Calculated properties

copper antimony disulfide (001) on a Si₃Ge(110) [diamond structure (100)] substrate | r2SCAN+rVV10 with HSE06 band edges | conduction offset (film less substrate): 0.68 eV
Sb₂TeSe₂(0001) on a copper aluminum ditelluride (110) substrate | r2SCAN+rVV10 with HSE06 band edges | conduction offset (film less substrate): -1.79 eV